First-principles data

r²SCAN gives a substitutionally disordered alloy of (Y$_{0.625}$Gd$_{0.375}$)$_2$O$_3$ [No. 206] a ⟨d$_{NN}$(Y–O)⟩ of 2.29 Å and a ⟨d$_{NN}$(Gd–O)⟩ of 2.32 Å.
r²SCAN gives WTiO4 [I41md] a formation energy of -2.64 eV atom⁻¹.